Compound  Symmetry  Method  Result
intermetallic Nb₆MnRh  No. 139  DFT-r2SCAN  E_above_hull 73 meV atom⁻¹; cohesive energy (E_coh) 6.01 eV per atom; electronic density of states at the Fermi level N(EF) 0.62 per eV per atom; bare electronic specific heat coefficient γ 11.60 mJ/(mol K²); calculated density 8.79 g/cm^3
Ti6WIn  R-3m  DFT-r2SCAN  E_above_hull 14 meV atom⁻¹; cohesive energy (E_coh) 4.91 eV per atom; electronic density of states at the Fermi level N(EF) 0.83 per eV per atom; bare electronic specific heat coefficient γ 15.68 mJ/(mol K²); calculated density 6.88 g/cm^3; formation energy per atom including spin-orbit coupling -0.094 eV per atom
intermetallic La₃Mg₂Ag  No. 123  DFT-r2SCAN  E_above_hull 11 meV atom⁻¹; cohesive energy (E_coh) 3.18 eV per atom; electronic density of states at the Fermi level N(EF) 0.79 per eV per atom; bare electronic specific heat coefficient γ 11.22 mJ/(mol K²); calculated density 5.26 g/cm^3
intermetallic Cr₃Mn₅  No. 65  DFT-r2SCAN  E_above_hull 17 meV atom⁻¹; cohesive energy (E_coh) 3.31 eV per atom; electronic density of states at the Fermi level N(EF) 0.52 per eV per atom; bare electronic specific heat coefficient γ 9.76 mJ/(mol K²); calculated density 6.21 g/cm^3
calcium nickel silicide (Ca₂NiSi₂)  No. 12  DFT-r2SCAN  E_above_hull 62 meV atom⁻¹; cohesive energy (E_coh) 4.18 eV per atom; electronic density of states at the Fermi level N(EF) 0.52 per eV per atom; bare electronic specific heat coefficient γ 6.15 mJ/(mol K²); calculated density 3.22 g/cm^3
AlHf₃PdPt₂Zn₂  No. 38  DFT-r2SCAN  E_above_hull 0.0 meV atom⁻¹; cohesive energy (E_coh) 5.44 eV per atom; electronic density of states at the Fermi level N(EF) 0.45 per eV per atom; bare electronic specific heat coefficient γ 9.54 mJ/(mol K²); calculated density 12.85 g/cm^3; formation energy per atom including spin-orbit coupling -0.875 eV per atom
CaZn2Ge2  P4/nmm  DFT-r2SCAN  E_above_hull 17 meV atom⁻¹; cohesive energy (E_coh) 2.93 eV per atom; electronic density of states at the Fermi level N(EF) 0.20 per eV per atom; bare electronic specific heat coefficient γ 2.40 mJ/(mol K²); calculated density 5.49 g/cm^3
intermetallic Ni₄Sn  No. 74  DFT-r2SCAN  E_above_hull 73 meV atom⁻¹; cohesive energy (E_coh) 4.41 eV per atom; electronic density of states at the Fermi level N(EF) 0.85 per eV per atom; bare electronic specific heat coefficient γ 10.05 mJ/(mol K²); calculated density 9.56 g/cm^3; formation energy per atom including spin-orbit coupling -0.034 eV per atom
Ba2Pt3Ga  Pmm2  DFT-r2SCAN  E_above_hull 75 meV atom⁻¹; cohesive energy (E_coh) 4.83 eV per atom; electronic density of states at the Fermi level N(EF) 0.50 per eV per atom; bare electronic specific heat coefficient γ 7.02 mJ/(mol K²); calculated density 9.82 g/cm^3; formation energy per atom including spin-orbit coupling -0.793 eV per atom
B₂CFe₂La₂  No. 12  DFT-r2SCAN  E_above_hull 106 meV atom⁻¹; cohesive energy (E_coh) 5.55 eV per atom; electronic density of states at the Fermi level N(EF) 0.52 per eV per atom; bare electronic specific heat coefficient γ 8.54 mJ/(mol K²); calculated density 6.52 g/cm^3
lanthanum bismuth selenide (La₅Bi₄Se)  No. 71  r²SCAN+rVV10  E_above_hull 12 meV atom⁻¹; cohesive energy (E_coh) 4.89 eV per atom; electronic density of states at the Fermi level N(EF) 0.30 per eV per atom; bare electronic specific heat coefficient γ 7.1 mJ/(mol K²); calculated density 7.70 g/cm^3; formation energy per atom including spin-orbit coupling -1.476 eV per atom
indium zirconium sulfide (InZr₅S₈)  No. 12  DFT-r2SCAN  E_above_hull 59 meV atom⁻¹; cohesive energy (E_coh) 5.56 eV per atom; electronic density of states at the Fermi level N(EF) 0.54 per eV per atom; bare electronic specific heat coefficient γ 17.9 mJ/(mol K²); calculated density 4.44 g/cm^3
La3Cu2In  P4/mmm  DFT-r2SCAN  E_above_hull 68 meV atom⁻¹; cohesive energy (E_coh) 3.94 eV per atom; electronic density of states at the Fermi level N(EF) 0.80 per eV per atom; bare electronic specific heat coefficient γ 11.40 mJ/(mol K²); calculated density 6.91 g/cm^3
intermetallic Ca₂Ir₃Al  No. 194  DFT-r2SCAN  E_above_hull 28 meV atom⁻¹; cohesive energy (E_coh) 5.50 eV per atom; electronic density of states at the Fermi level N(EF) 0.54 per eV per atom; bare electronic specific heat coefficient γ 7.62 mJ/(mol K²); calculated density 10.66 g/cm^3; formation energy per atom including spin-orbit coupling -0.636 eV per atom
BaAg4Al  P-6m2  DFT-r2SCAN  E_above_hull 64 meV atom⁻¹; cohesive energy (E_coh) 3.02 eV per atom; electronic density of states at the Fermi level N(EF) 0.48 per eV per atom; bare electronic specific heat coefficient γ 6.84 mJ/(mol K²); calculated density 7.34 g/cm^3
strontium palladium gallium germanide (Sr₂Pd₃GaGe₄)  No. 115  DFT-r2SCAN  E_above_hull 32 meV atom⁻¹; cohesive energy (E_coh) 4.07 eV per atom; electronic density of states at the Fermi level N(EF) 0.41 per eV per atom; bare electronic specific heat coefficient γ 9.7 mJ/(mol K²); calculated density 7.11 g/cm^3
intermetallic Sc₂Au₄ZnIn  No. 166  DFT-r2SCAN  E_above_hull 27 meV atom⁻¹; cohesive energy (E_coh) 3.86 eV per atom; electronic density of states at the Fermi level N(EF) 0.44 per eV per atom; bare electronic specific heat coefficient γ 8.40 mJ/(mol K²); calculated density 12.01 g/cm^3; formation energy per atom including spin-orbit coupling -0.675 eV per atom
LaNi2GeAs  P4/nmm  DFT-r2SCAN  E_above_hull 37 meV atom⁻¹; cohesive energy (E_coh) 4.85 eV per atom; electronic density of states at the Fermi level N(EF) 0.48 per eV per atom; bare electronic specific heat coefficient γ 5.60 mJ/(mol K²); calculated density 7.94 g/cm^3
intermetallic La₂ScPd₃Sn₄  No. 115  DFT-r2SCAN  E_above_hull 49 meV atom⁻¹; cohesive energy (E_coh) 4.57 eV per atom; electronic density of states at the Fermi level N(EF) 0.40 per eV per atom; bare electronic specific heat coefficient γ 9.5 mJ/(mol K²); calculated density 7.82 g/cm^3; formation energy per atom including spin-orbit coupling -0.850 eV per atom
cesium barium iodide (Cs₅BaI₆)  No. 12  r²SCAN+rVV10  E_above_hull 76 meV atom⁻¹; cohesive energy (E_coh) 2.93 eV per atom; electronic density of states at the Fermi level N(EF) 0.41 per eV per atom; bare electronic specific heat coefficient γ 11.6 mJ/(mol K²); calculated density 4.06 g/cm^3; formation energy per atom including spin-orbit coupling -1.678 eV per atom
Sb₂TeY₄  No. 122  r²SCAN+rVV10  E_above_hull 69 meV atom⁻¹; cohesive energy (E_coh) 4.87 eV per atom; electronic density of states at the Fermi level N(EF) 0.71 per eV per atom; bare electronic specific heat coefficient γ 11.69 mJ/(mol K²); calculated density 6.30 g/cm^3; formation energy per atom including spin-orbit coupling -1.231 eV per atom
B₂F₈Hg₃  No. 166  r²SCAN+rVV10  E_above_hull 77 meV atom⁻¹; cohesive energy (E_coh) 3.97 eV per atom; electronic density of states at the Fermi level N(EF) 0.11 per eV per atom; bare electronic specific heat coefficient γ 3.5 mJ/(mol K²); calculated density 6.52 g/cm^3; formation energy per atom including spin-orbit coupling -2.268 eV per atom
thallium magnesium vanadium fluoride (Tl₂MgV₃F₁₂)  No. 12  r²SCAN+U  E_above_hull 10 meV atom⁻¹; electronic density of states at the Fermi level N(EF) 0.17 per eV per atom; bare electronic specific heat coefficient γ 7.0 mJ/(mol K²); calculated density 4.80 g/cm^3; formation energy per atom including spin-orbit coupling -2.998 eV per atom
cesium potassium manganese iodide (Cs₂KMnI₆)  No. 164  r²SCAN+U+rVV10  E_above_hull 83 meV atom⁻¹; electronic density of states at the Fermi level N(EF) 0.19 per eV per atom; bare electronic specific heat coefficient γ 4.4 mJ/(mol K²); calculated density 4.03 g/cm^3; formation energy per atom including spin-orbit coupling -1.247 eV per atom